Simulation summary

| Formula | Symmetry | Method | Calculated band gap [eV] |
|---|---|---|---|
| YBi3O6 | R-3 | HSE06 | 3.51 |